First-principles data

ScCu₂As₂ (space group P3̄m1) by r2SCAN => imaginary part of the interband dielectric function at 0.5 eV 20, imaginary part of the interband dielectric function at 0.75 eV 11, imaginary part of the interband dielectric function at 1 eV 6.4, imaginary part of the interband dielectric function at 1.25 eV 6.6, imaginary part of the interband dielectric function at 1.5 eV 8.0, imaginary part of the interband dielectric function at 2 eV 10
Sr₂Ir₂AlSi (space group P4mm) by r2SCAN => calculated bandgap 0.00 eV
spinel MgIn₂S₄ by Boltzmann equation in r2SCAN+rVV10 => Wigner coherence term as a fraction of the total lattice thermal conductivity at 300 K (r2SCAN, Boltzmann transport) 5.92 %, ratio of κL in the most conductive direction to that in the least conductive at 300 K (Boltzmann transport, r²SCAN) 1.00, smallest eigenvalue of the κL tensor at 300 K (r2SCAN-BTE) 7.03 W/mK, r2SCAN+vdW average phonon linewidth-to-frequency ratio at 300 K 2.0 %, isotropic average of the lattice thermal conductivity tensor at 300 K (Boltzmann transport, r2SCAN meta-GGA) 7.03 W/mK
HfSnO4 (space group P21/c) by Boltzmann equation in r2SCAN => Wigner coherence term as a fraction of the total lattice thermal conductivity at 300 K (r2SCAN, Boltzmann transport) 3.82 %, ratio of κL in the most conductive direction to that in the least conductive at 300 K (Boltzmann transport, r²SCAN) 1.32, smallest eigenvalue of the κL tensor at 300 K (r2SCAN-BTE) 9.37 W/mK, average frequency-normalised phonon linewidth at 300 K (Boltzmann transport, r2SCAN) 1.09 %, mean phonon thermal conductivity at 300 K calculated with the r2SCAN functional 11.0 W/mK
NiPtF₆ (space group R3̄) by r2SCAN+U => local magnetic moment on Ni 1.74 Bohr magnetons
Gd₆BCl₁₂ (space group R3̄) by r2SCAN+rVV10 shifted to the HSE06 gap => RI (long-wavelength limit) 2.81, high-frequency dielectric constant 7.90, n at 589 nm 2.70, birefringence Δn at long wavelengths 0.460, birefringence Δn at 589 nm 0.007, threshold energy for direct absorption of 1 per micrometer 0.59 eV
InGa₂Te₃ (space group C2/m) by HSE06 => calculated bandgap 1.76 eV
(0001) RbHf₂TaN₄ surface (space group P6₃mc) by r2SCAN => γ_surf 0.15 J/m²